| compound | case | functional | unrelaxed E_form [eV] | ΔM_net [μB] |
|---|---|---|---|---|
| ε-CW2 | neutral vacancy on the C sublattice, Wyckoff position 2d (1/3, 2/3, 0.5), C-rich conditions | DFT (r2SCAN) | 0.42 | 0.0 |